| Formula | Space group | Functional | Magnetic moment [μB per formula unit] |
|---|---|---|---|
| Ba4N2Se | Cmcm | r²SCAN | 0.00 |